First-principles data

formula  symmetry  system  theory  remark  result
MnNSiY(1 0 0) slab  P4/nmm, No. 129  5.4 Å thin film  vdW-DF2  -  net magnetic moment μ 0.33 Bohr magnetons per atom
CsMnCl3  R-3m  -  r2SCAN+U+rVV10 and HSE06  -  frequency of the strongest IR mode 233 cm^-1; integrated intensity of the strongest infrared absorption band 265 km/mol; sum of IR intensities 744 km/mol; wavenumber of the highest-lying longitudinal polar phonon 300 cm^-1
Fe2RhTa  I4/mmm, No. 139  -  vdW-DF-cx+SOC  -  net magnetic moment μ 1.04 Bohr magnetons per atom
α-Ga4GeO8  C2/m  Al on Ge's site  DFT-HSE06  further charges may be stable  E_ZPL (electron capture, initial charge 0) 3.30 eV; reorganisation energy λ for electron capture by a centre of charge 0 1.30 eV; mean phonon energy Eph for capture of an electron by the 0 charge state 61 meV; lower bound on the electron–phonon coupling strength (Huang–Rhys S) for electron capture at defect charge 0 21.2; classical barrier for nonradiative electron capture in the 0 charge state 0.77 eV; peak photon energy emitted if electron capture by the 0 charge state is radiative 2.00 eV
ordered Sn0.5Ge0.5O  P4/nmm, No. 129  under uniaxial strain of +1% in the [100] direction  rVV10  -  computed direct band gap 1.975 eV
NbNi9Sn2  P4/mmm, No. 123  S interstitial defect  DFT-r2SCAN  -  binding energy of an extra sulfur atom to the host lattice -0.99 eV; volume occupied by a single inserted S atom 18.0 Å^3; S-induced change in net cell magnetic moment (one atom added) 0.00 μB
CuNiS4  P21/c  -  DFT-r2SCAN  -  net magnetic moment μ 0.00 Bohr magnetons per atom
Nb4SiZn  P4/mcc, No. 124  -  DFT-r2SCAN  -  bulk elastic modulus 185 GPa
YB2C2  P4/mbm  -  DFT-r2SCAN  -  V/N 10.2 Å^3/atom
FeSc2Si2  C2/m, No. 12  -  DFT-r2SCAN  -  shear modulus 79.1 GPa; Young's modulus 191 GPa; Poisson's ratio ν 0.21; density 4.07 g/cm^3; bulk modulus of elasticity 110 GPa; A^U 0.07
KCaCl3  Cmcm  -  r2SCAN + spin-orbit coupling  -  valence-band spin splitting Δv 0.00 meV; linear spin-splitting coefficient for holes 0.00 eV Å; spin splitting of the conduction band 0.00 meV; k-linear conduction-band spin-splitting coefficient 0.00 eV Å
P-6m2 InSe(0001) grown on Fm-3m CaF2(111)  -  -  r2SCAN+rVV10  -  ideal work of separation (W_sep) 0.295 J m⁻²; shortest interfacial contact distance 3.38 angstrom; interface dipole (ID) -0.0568 eV